Ca5AgAl2 (space group I4/mcm) was studied in r²SCAN, where its spectral width of the hyperbolic regime equals 0.00 eV and its mean imaginary dielectric constant ε₂ due to interband transitions at wavelengths of 800 to 2500 nm equals 37.
Within r²SCAN, ZrTi3Fe2 (space group P4/mmm, No. 123) is found to have a spectral width of the hyperbolic regime of 0.00 eV and a mean imaginary dielectric constant ε₂ due to interband transitions at wavelengths of 800 to 2500 nm of 41.